Simulation summary

SnO2(100) covered by BaCl2(001), fit 2 / r2SCAN+rVV10 / separation work 0.549 J/m2 / shortest distance across the interface 2.58 angstrom / interfacial dipole shift -1.44 eV
Fm-3m CeO2(111) on Cmc21 Rb2S3(110) / r2SCAN+rVV10 / separation work 0.39 J/m2 / shortest distance across the interface 2.64 angstrom / interfacial dipole shift 1.06 eV
NbGa3(001) covered by NbRh3(100) / r2SCAN+rVV10 / separation work 5.08 J/m2 / shortest distance across the interface 2.56 angstrom / ΔΦ (NbRh3 relative to NbGa3) -0.01 eV
I41/a BaAu2O4(100) on 4H SiC(10-10) / r2SCAN+rVV10 / separation work 4.43 J/m2 / shortest distance across the interface 1.61 angstrom / interfacial dipole shift 0.431 eV
Pm-3m CuAu3(110) on P21/c LaTaO4(100) / r2SCAN+rVV10 (remark: this method failed a lab check: work of separation) / separation work 1.14 J/m2
P4/nmm CaHI(001) on I41/amd BaCu2O2(001) / r2SCAN+rVV10 / separation work 0.321 J/m2 / shortest distance across the interface 2.66 angstrom / interfacial dipole shift -0.0633 eV
ZrSi2(010) covered by body-centered cubic W(110) / r2SCAN+rVV10 / separation work 5.00 J/m2 / shortest distance across the interface 2.49 angstrom / ΔΦ (W relative to ZrSi2) -0.36 eV
VB(111) covered by ZrSiSe(001) / r2SCAN+rVV10 / separation work 1.23 J/m2 / shortest distance across the interface 2.08 angstrom / ΔΦ (ZrSiSe relative to VB) 0.22 eV
Lu2SiO5(10-1) covered by CaSe(100) / r2SCAN+rVV10 / separation work 0.577 J/m2 / shortest distance across the interface 2.28 angstrom / interfacial dipole shift -0.525 eV
PbS(110) covered by ZnTe(110), fit 3 / r2SCAN+rVV10 / separation work 0.826 J/m2 / shortest distance across the interface 2.33 angstrom / interfacial dipole shift 0.760 eV
CsPbF3(110) covered by hexagonal CdS(11-20) / r2SCAN+rVV10 / separation work 0.376 J/m2 / shortest distance across the interface 2.21 angstrom / interfacial dipole shift 0.868 eV
Rh(001)/zabuyelite-type Li2CO3(001) stack / r2SCAN+rVV10 (remark: this method failed a lab check: a work of adhesion's change between two substrates) / ideal work of separation (W_sep) 0.530 J/m2 / work of adhesion W_ad (at most 2γ_metal) 0.526 J/m2 / equilibrium wetting angle θ_eq 146 °
P63/mmc Ti(0001) on P63mc MoN(11-20) / r2SCAN+rVV10 / separation work 5.85 J/m2 / shortest distance across the interface 2.08 angstrom / ΔΦ (Ti relative to MoN) 0.713 eV
Pmc21 AlGaN2(100) [wurtzite (11-20)] on Fd-3m MgAl2O4(111) / r2SCAN+rVV10 / separation work 2.24 J/m2
Ba2ZnBi2(010) covered by TmTl(100) / r2SCAN+rVV10 (remark: this method failed a lab check: work of separation) / separation work 1.57 J/m2
cubic CdS(100) covered by PbS(100) / r2SCAN+rVV10 / separation work 0.64 J/m2 / shortest distance across the interface 2.64 angstrom / interfacial dipole shift -0.39 eV